HoWB4 in Pbam, No. 55, (100)-oriented surface, outermost layer B (out of HoWB), subsurface B, HoW (out of HoWB) and B, from the bulk band edges by DFT-r2SCAN (remark: 4f levels left out) → E_vac − E_CBM 4.20 eV
fcc Au(111)/monoclinic Ta2Te3(20-1) interface by r2SCAN+rVV10 → work per unit area to separate the interface into two free surfaces 0.812 J/m², shortest interfacial contact distance 2.80 Å, work function difference (film minus the substrate) 0.469 eV
C13H15F3N2OS in P21, No. 4 by r2SCAN+rVV10 → mean C Bader volume 9.3 Å³, mean H Bader volume 6.4 Å³, mean O Bader volume 18.5 Å³, mean N Bader volume 17.0 Å³, mean S Bader volume 15.4 Å³, mean F Bader volume 15.2 Å³
PrMg2Ni in Cmcm, No. 63 by r2SCAN+DMFT at 600 K with a fixed double counting, paramagnetic (remark: 4f levels left out; 4f moments left out) → paramagnetic DMFT band gap 0.0 eV, m*/m_band (DMFT) 1.06, DMFT electronic specific heat coefficient per formula unit 6.5 mJ/(mol K²), maximum root-mean-square z component of the instantaneous local moment in DMFT 0.90 Bohr magnetons, maximum single-axis long-lived local moment of the paramagnetic phase from DMFT 0.02 Bohr magnetons